First-principles data

formula & symmetry & method & S_vib(50 K) [J/(mol K)] & S_vib(100 K) [J/(mol K)] & S_vib(200 K) [J/(mol K)] & S_vib(298 K) [J/(mol K)] & S_vib(600 K) [J/(mol K)] & S_vib(1000 K) [J/(mol K)] & experiment \\
\hline
cupric molybdate (CuMoO4) & P-1 & r²SCAN & 8.4 & 30.0 & 76.8 & 116.4 & 204.6 & 276.6 & standard entropy = 148.5 J/(mol K) \\
zirconium(IV) fluoride (ZrF4) & P42/m & r²SCAN & 4.5 & 22.5 & 66.5 & 104.0 & 182.0 & 243.5 & ZrF4 (C2/c): standard entropy = 104.7 J/(mol K) (298 K) \\
AgInZrS4 (silver indium zirconium sulfide) & Imma & r²SCAN & 35.7 & 88.9 & 177.8 & 239.4 & 356.3 & 444.5 & - \\
TlNdTe2 & R-3m & r²SCAN+rVV10 & 47.6 & 101.6 & 166.0 & 204.8 & 274.0 & 325.2 & - \\
ordered CdTe0.8Se0.2 & P3m1 & r²SCAN+rVV10 & 21.6 & 44.8 & 75.6 & 94.6 & 129.0 & 154.4 & - \\
trilithium niobate (Li3NbO4) & Pmn21 & r²SCAN & 6.4 & 26.4 & 78.4 & 129.6 & 244.8 & 340.8 & - \\
WCo7 & P-6m2 & r²SCAN & 12.0 & 60.0 & 158.4 & 229.6 & 363.2 & 464.0 & - \\
B19 AuTi martensite & - & r²SCAN & 9.6 & 28.4 & 57.0 & 75.6 & 109.6 & 135.0 & - \\
ammonium lithium monofluorophosphate (NH4LiPO3F) & P21/c & r²SCAN+rVV10 & 11 & 37 & 94 & 143 & 260 & 366 & - \\
BaTb2O4 (barium terbium oxide) & Pnma & r²SCAN & 16.1 & 53.2 & 123.9 & 179.9 & 291.9 & 378.7 & - \\
Rb2UO2Cl4·2H2O & P-1 & r²SCAN & 84 & 192 & 352 & 462 & 675 & 842 & - \\
Ti3Pt & Pm-3n & r²SCAN & 9.2 & 37.6 & 88.8 & 124.8 & 192.0 & 242.4 & - \\
SiTe2 & Ibam & r²SCAN+rVV10 & 28.2 & 56.4 & 95.4 & 121.8 & 171.9 & 209.7 & - \\
BiGa2RuO8 (bismuth gallium ruthenium oxide) & Cmmm & r²SCAN & 11 & 48 & 136 & 216 & 394 & 539 & - \\
Mn2Al4Si5O18 & Cccm & r²SCAN+U & 23 & 99 & 276 & 438 & 821 & 1157 & - \\
CdI2-type cobaltous iodide (CoI2) & - & r²SCAN+U+rVV10 & 25.2 & 61.2 & 107.7 & 136.5 & 188.4 & 226.5 & standard entropy = 153 J/(mol K) (298 K) \\
kagome iron monostannide (FeSn) & P6/mmm & r²SCAN & 7.2 & 23.8 & 51.0 & 69.4 & 103.2 & 128.4 & - \\
AgPSi & R3m & r²SCAN & 19.2 & 39.0 & 70.5 & 94.5 & 142.5 & 179.7 & - \\
tavorite-type lithium iron sulfate fluoride (LiFe(SO4)F) & - & r²SCAN+U & 11.2 & 39.2 & 98.4 & 148.8 & 259.2 & 353.6 & - \\
FMo2O7Sc & P2/c & r²SCAN & 11 & 48 & 133 & 206 & 366 & 498 & - \\
Ba3CaIr2O9 (barium calcium iridium oxide) & C2/c & r²SCAN & 45 & 129 & 274 & 388 & 622 & 807 & - \\
MnCrV4O12 & P1 & r²SCAN+U & 27 & 92 & 232 & 351 & 612 & 828 & - \\
BiGaO3 & R3c & r²SCAN & 12.0 & 34.5 & 79.5 & 116.5 & 194.0 & 255.5 & - \\
La3MgBi5 & P63/mcm & r²SCAN+rVV10 & 97.2 & 214.2 & 357.3 & 444.6 & 600.3 & 714.6 & - \\